Ti$_{0.6}$Be$_{0.4}$O$_{1.16}$N$_{0.29}$ on a 4H-SiC substrate was studied in r²SCAN with hybrid band edges (remark: a learned potential made the glass), where its valence band offset (barrier for holes) equals 1.401 eV.
Within r2SCAN, La2W2O9 [P-1] is found to have a La-projected ⟨ω$_{ph}$⟩ of 123 cm^-1, a W-projected ⟨ω$_{ph}$⟩ of 201 cm^-1 and an O-projected ⟨ω$_{ph}$⟩ of 444 cm^-1.
CrGeON [Pmc21] was studied in r2SCAN, where its VB1–VB2 splitting in the spin channel of the VBM equals 0.00 eV.
LiMnHfS$_{4}$ [Imma] was studied in r2SCAN, where its hole effective mass along the c axis equals 1.0 mₑ, its hole eff. mass (a direction) equals 1.5 mₑ and its hole effective mass along b equals 3.4 mₑ.